With DFT (LDA), we obtain for tetragonal ScPtAg [I4mm, No. 107] a cell volume V (6 atoms) of 100.7 Å³.

Calculations on SnSSe [P21/m] with r2SCAN+rVV10 yield a cell volume V of 148.7 Å³ and a number of formula units Z of 2.

With DFT (r2SCAN), we obtain for monoclinic Ba2HfSe4 [P21/m, No. 11] a cell volume V of 473.4 Å³ and a number of atoms in the cell of 14.

With PW91, we obtain for Ge5Si [P-3m1] a cell volume V (12 atoms) of 281.4 Å³.